Formula; Space group; System; Method; Remark; Migration barrier for interstitial Cu along the easiest path, by HSE06 [eV]
CaTeO4; P2/c; ion: Cu, by: interstitial, directions: 1; a search for hops corrected in HSE06 (with a learned potential, which alone relaxed some or all structures); here with no correction for the supercell's size; 0.227